We ran r2SCAN+rVV10 on V2SiTe4 (P21/c) and found that its monolayer electron affinity is 3.95 eV, its geometric thickness of one layer (without vdW radii) is 3.62 Å, its relaxation strain of the exfoliated layer is 0.0 %, its layer-to-layer distance in the crystal is 7.13 Å and its shortest interlayer contact is 3.96 Å. When ZrSnO$_{3}$ (zirconium tin oxide) (R-3) is calculated with r2SCAN+rVV10, the monolayer electron affinity is 2.42 eV, the geometric thickness of one layer (without vdW radii) is 4.38 Å, the relaxation strain of the exfoliated layer is 0.0 %, the layer-to-layer distance in the crystal is 6.76 Å and the shortest interlayer contact is 3.91 Å. We ran r2SCAN+rVV10 on TlPaI$_{6}$ (thallium protactinium iodide) (C2/m) and found that its monolayer electron affinity is 4.96 eV, its geometric thickness of one layer (without vdW radii) is 4.20 Å, its layer-to-layer distance in the crystal is 6.18 Å and its shortest interlayer contact is 4.12 Å. When AgSbCl6 (C2/m) is calculated with r2SCAN+rVV10, the monolayer electron affinity is 5.69 eV, the geometric thickness of one layer (without vdW radii) is 3.43 Å, the layer-to-layer distance in the crystal is 5.33 Å and the shortest interlayer contact is 3.63 Å. We ran r2SCAN+rVV10 on Na2TeCl6 (R-3) and found that its monolayer electron affinity is 4.16 eV, its geometric thickness of one layer (without vdW radii) is 2.90 Å, its relaxation strain of the exfoliated layer is 0.0 %, its layer-to-layer distance in the crystal is 5.78 Å and its shortest interlayer contact is 3.70 Å.